| Crystal | Symmetry | Case | Functional | Remark | Result |
|---|---|---|---|---|---|
| Ga2La4N | C2/m | - | r2SCAN meta-GGA | - | shortest La–N distance 2.59 angstrom; closest Ga–Ga contact distance 2.68 angstrom |
| ordered GaAs0.75P0.25 | P-43m | electrons in the conduction band | HSE06+SOC | - | thermoelectric power (TEP) at 900 K with doping of 1e+18 per cubic centimetre -547 μV K⁻¹; thermoelectric power (TEP) at 900 K with doping of 1e+19 per cubic centimetre -370 μV K⁻¹; thermoelectric power (TEP) at 900 K with doping of 1e+20 per cubic centimetre -238 μV K⁻¹; thermoelectric power (TEP) at 900 K with doping of 1e+21 per cubic centimetre -114 μV K⁻¹ |
| BaBe2P2 | I4/mmm | - | r2SCAN meta-GGA | - | formation energy from the elements -0.9 eV per atom |
| delafossite AgInO2 | R-3m | - | the Wannier-Mott model (on r2SCAN's masses and permittivity) | by the Wannier-Mott model | computed electron–hole binding energy counted in the optical gap E_opt 0.14 eV |